Computed values

ZrGa2-type Al$_{2}$Ti by r2SCAN+rVV10 → total spin moment 0.00 μB per formula unit
Magnéli phase O$_{11}$V$_{6}$ by r2SCAN+U+rVV10 → total spin moment 8.00 μB per formula unit
Nb$_{3}$TcTi$_{2}$ (space group No. 123) by DFT-r2SCAN → total spin moment 0.00 μB per formula unit
Ag$_{4}$Ba$_{3}$S$_{5}$ (space group No. 166) by r2SCAN+rVV10 → total spin moment 0.00 μB per formula unit
NbP$_{4}$Sc$_{3}$ (space group No. 221) by DFT-r2SCAN → total spin moment 0.00 μB per formula unit
gurimite (Ba$_{3}$O$_{8}$V$_{2}$) by DFT-PBE → total spin moment 0.00 μB per formula unit
MgZrAu2 (space group Fm-3m) by DFT-PBE → total spin moment 0.00 μB per formula unit
O$_{4}$SiSn$_{2}$ (space group No. 46) by r2SCAN+rVV10 → total spin moment 0.00 μB per formula unit
Fe$_{4}$Ga$_{2}$Ni (space group No. 166) by DFT-r2SCAN (remark: other calculations of this phase find no net moment) → total spin moment 10.04 μB per formula unit
GaGe$_{2}$Li$_{5}$O$_{8}$ (space group No. 4) by DFT-r2SCAN → total spin moment 0.00 μB per formula unit
CeRbTe$_{2}$ (space group No. 166) by DFT-r2SCAN → total spin moment 0.00 μB per formula unit
Cu2MgSiTe4 (space group Pc, monoclinic) by r2SCAN+rVV10 → total spin moment 0.00 μB per formula unit